Compound & Space group & Case & Method & Remark & Result \\
\hline
thenardite-type cadmium orthosilicate & - & conduction-band electrons & r²SCAN+SOC & - & absolute Seebeck coefficient S(T = 900 K) at doping level N = 1e+18 cm⁻³ -490 μV K⁻¹; absolute Seebeck coefficient S(T = 900 K) at doping level N = 1e+19 cm⁻³ -295 μV K⁻¹; absolute Seebeck coefficient S(T = 900 K) at doping level N = 1e+20 cm⁻³ -123 μV K⁻¹ \\
LaS₃Sc & No. 62 & valence-band holes & HSE06+SOC & - & absolute Seebeck coefficient S(T = 900 K) at doping level N = 1e+18 cm⁻³ 638 μV K⁻¹; absolute Seebeck coefficient S(T = 900 K) at doping level N = 1e+19 cm⁻³ 441 μV K⁻¹; absolute Seebeck coefficient S(T = 900 K) at doping level N = 1e+20 cm⁻³ 256 μV K⁻¹; absolute Seebeck coefficient S(T = 900 K) at doping level N = 1e+21 cm⁻³ 117 μV K⁻¹ \\
Ag₂MgSe₄Ti & No. 82 & conduction-band electrons & r²SCAN+SOC & The undoped crystal's own electrons and holes change the coefficient by 10 μV/K or more up to 10¹⁸ per cm³ at 900 K, and the second set's often at heavier doping and lower temperature too. Those values hang on the gap, and on giving electrons and holes the same relaxation time. r2SCAN usually makes a gap too narrow. HSE06 gives these bands a gap of 2.02 eV & absolute Seebeck coefficient S(T = 900 K) at doping level N = 1e+18 cm⁻³ -718 μV K⁻¹; absolute Seebeck coefficient S(T = 900 K) at doping level N = 1e+19 cm⁻³ -549 μV K⁻¹; absolute Seebeck coefficient S(T = 900 K) at doping level N = 1e+20 cm⁻³ -352 μV K⁻¹; absolute Seebeck coefficient S(T = 900 K) at doping level N = 1e+21 cm⁻³ -162 μV K⁻¹ \\
Ca₂O₃Sr & No. 164 & conduction-band electrons & HSE06+SOC & - & absolute Seebeck coefficient S(T = 900 K) at doping level N = 1e+18 cm⁻³ -665 μV K⁻¹; absolute Seebeck coefficient S(T = 900 K) at doping level N = 1e+19 cm⁻³ -467 μV K⁻¹; absolute Seebeck coefficient S(T = 900 K) at doping level N = 1e+20 cm⁻³ -272 μV K⁻¹; absolute Seebeck coefficient S(T = 900 K) at doping level N = 1e+21 cm⁻³ -104 μV K⁻¹ \\